Computed values

crystal, symmetry, method, linear specific heat coefficient γ [mJ/(mol K²)]
MgPt5Pd2, I4/mmm, PBEsol+DMFT, 15.600